Within r2SCAN+rVV10, aluminum arsenide (AlAs) (Pbam) is found to have a unit cell volume (16 atoms) of 370.6 Å³.